## Tc$_8$BC [P$\bar{6}$m2, #187]
DFT-PBEsol results
unit cell volume: 124.1 Å³
number of formula units Z: 1
volume per atom: 12.41 Å³

## Co-Ni-Pt compound CoNiPt$_2$ [P$\bar{6}$m2, #187]
hybrid DFT (HSE06) results
unit cell volume (Z = 2): 112.1 Å³

## mercury titanium telluride HgTi$_2$Te$_4$ [Fd$\bar{3}$m, #227]
DFT (r2SCAN) results
volume of the conventional unit cell (Z = 8): 1672 Å³

## scandium tin iodide Sc$_2$SnI$_2$ [R$\bar{3}$m, #166]
DFT (r2SCAN) results
unit cell volume (hexagonal axes): 479.4 Å³
number of formula units Z: 3

## Y-Mg-Pd compound YMgPd [P$\bar{6}$2m, #189]
DFT-PBE results
unit-cell volume: 197.1 Å³
number of formula units Z: 3

## scandium niobium nickel carbide ScNbNiC$_3$ [P4/nmm, #129]
DFT (r2SCAN) results
unit cell volume (12 atoms): 125.0 Å³

## SrNb2Si2C [P4/mmm]
LAK results
conventional cell volume: 110.2 Å³
number of formula units Z: 1

## Mn3BiN [P-4m2]
DFT (r2SCAN) results
unit-cell volume: 78.40 Å³
number of atoms in the cell: 5
volume per atom: 15.68 Å³

## IrNiCu2Al4 [Pmmm]
PET-OMat-S (machine-learned potential) results
volume of the unit cell: 104.9 Å³
number of atoms in the cell: 8

## monoclinic HfO$_2$
DFT (r2SCAN) results
conventional cell volume: 138.5 Å³
number of atoms in the cell: 12

## HfSi$_3$CGe$_3$ [Pmm2, #25]
MACE-MPA-0 (machine-learned potential) results
unit cell volume (Z = 1): 157.2 Å³

## cesium palladium rhodium oxide CsPd$_2$Rh$_2$O$_8$ [P4$_2$/m, #84]
DFT (r2SCAN) results
cell volume (Z = 2): 322.7 Å³